DFT results

With DFT-r2SCAN, we obtain for ZrRhGa4 (Cmcm) a colour CIELAB (L*) of 80, a colour CIELAB (a*) of 0.00, a colour CIELAB (b*) of 1 and a colour CIELAB (C*) of 1. Calculations on ZrPd7Ge2 (I4/mmm, no. 139) with DFT-r2SCAN yield a colour CIELAB (L*) of 82, a colour CIELAB (a*) of -3, a colour CIELAB (b*) of 2 and a colour CIELAB (C*) of 4. Calculations on Y8SiTe4Se3 (R-3m, no. 166) with r2SCAN+rVV10 yield a colour CIELAB (L*) of 60, a colour CIELAB (a*) of 2, a colour CIELAB (b*) of 4 and a colour CIELAB (C*) of 4. Calculations on Mg6ZnSb (Amm2, no. 38) with DFT-r2SCAN yield a colour CIELAB (L*) of 91, a colour CIELAB (a*) of -1, a colour CIELAB (b*) of -1 and a colour CIELAB (C*) of 2. Calculations on YbNi2Si2 (I4/mmm, no. 139) with DFT-r2SCAN yield a colour CIELAB (L*) of 74, a colour CIELAB (b*) of 14 and a colour CIELAB (C*) of 14. With DFT-r2SCAN, we obtain for TaNbMo14 (Cmmm) a colour CIELAB (L*) of 82, a colour CIELAB (a*) of 0.00, a colour CIELAB (b*) of 0.00 and a colour CIELAB (C*) of 0.00. Calculations on CaGaSi (P-6m2) with DFT-r2SCAN yield a colour CIELAB (L*) of 66, a colour CIELAB (a*) of -5, a colour CIELAB (b*) of -16 and a colour CIELAB (C*) of 17. Calculations on LuCu4Al8 (I4/mmm, no. 139) with DFT-r2SCAN yield a colour CIELAB (L*) of 85, a colour CIELAB (a*) of 0.00, a colour CIELAB (b*) of -1 and a colour CIELAB (C*) of 1. Calculations on YPdP (Pnma, no. 62) with DFT-r2SCAN yield a colour CIELAB (L*) of 73, a colour CIELAB (a*) of 0.00, a colour CIELAB (b*) of 0.00 and a colour CIELAB (C*) of 0.00. With DFT-r2SCAN, we obtain for Hg2Tl7 (P-3m1, no. 164) a colour CIELAB (L*) of 91, a colour CIELAB (a*) of -4, a colour CIELAB (b*) of 8 and a colour CIELAB (C*) of 9. With DFT-r2SCAN, we obtain for Sr2Mg5Ga3 (P-4m2, no. 115) a colour CIELAB (L*) of 84, a colour CIELAB (a*) of -3, a colour CIELAB (b*) of -2 and a colour CIELAB (C*) of 3. With DFT-r2SCAN, we obtain for CrMn2Co (P4/mmm) a colour CIELAB (L*) of 77, a colour CIELAB (a*) of 0.00, a colour CIELAB (b*) of -1 and a colour CIELAB (C*) of 1. With DFT-r2SCAN, we obtain for Pd7Cu4Sn (P-3m1, no. 164) a colour CIELAB (L*) of 82, a colour CIELAB (a*) of 1, a colour CIELAB (b*) of 6 and a colour CIELAB (C*) of 6. With DFT-r2SCAN, we obtain for ScMgZn3 (Cmcm) a colour CIELAB (L*) of 81, a colour CIELAB (a*) of 5, a colour CIELAB (b*) of -1 and a colour CIELAB (C*) of 6. Calculations on Ti2V3Ni (R-3m, no. 166) with DFT-r2SCAN yield a colour CIELAB (L*) of 82, a colour CIELAB (a*) of 1, a colour CIELAB (b*) of 6 and a colour CIELAB (C*) of 6. With DFT-r2SCAN, we obtain for Mg3Pt2In (Fd-3m, no. 227) a colour CIELAB (L*) of 84, a colour CIELAB (a*) of -2, a colour CIELAB (b*) of 7 and a colour CIELAB (C*) of 8. With DFT-r2SCAN, we obtain for ScOs3B4 (Cmcm, no. 63) a colour CIELAB (L*) of 75, a colour CIELAB (a*) of -2, a colour CIELAB (b*) of 1 and a colour CIELAB (C*) of 2. Calculations on Ir2AgGa2 (P4/mbm, no. 127) with DFT-r2SCAN yield a colour CIELAB (L*) of 77, a colour CIELAB (a*) of -5, a colour CIELAB (b*) of 8 and a colour CIELAB (C*) of 10. With DFT-r2SCAN, we obtain for MoAlP (I4mm, no. 107) a colour CIELAB (L*) of 78, a colour CIELAB (a*) of -3, a colour CIELAB (b*) of -2 and a colour CIELAB (C*) of 3. Calculations on La6Au5In (Immm, no. 71) with DFT-r2SCAN yield a colour CIELAB (L*) of 82, a colour CIELAB (a*) of -5, a colour CIELAB (b*) of 8 and a colour CIELAB (C*) of 10. With DFT-r2SCAN, we obtain for Sc6Ni5Zn (Cmmm, no. 65) a colour CIELAB (L*) of 65, a colour CIELAB (a*) of 3, a colour CIELAB (b*) of -6 and a colour CIELAB (C*) of 7. With DFT-r2SCAN, we obtain for Ag5Au2Ga2 (C2/m, no. 12) a colour CIELAB (L*) of 90, a colour CIELAB (a*) of -2, a colour CIELAB (b*) of 10 and a colour CIELAB (C*) of 11.